{"compound": "Bi₃AlS₆", "space_group": "Cmc2₁, orthorhombic", "method": "r²SCAN+rVV10 and r²SCAN", "strongest Raman line [cm-1]": 196, "strongest Raman line percent of area": 15, "strongest Raman line efficiency [×10⁻⁹ per cm per sr]": 1600, "total Raman efficiency [×10⁻⁹ per cm per sr]": 11000, "mean electronic permittivity": 10.58}